DFT results

## Y8SbP3Te4 in R-3m
r²SCAN+rVV10 results
CIELAB lightness L*: 60
a* (CIELAB colour): -1
CIE b*: -3
chroma (C*ab): 3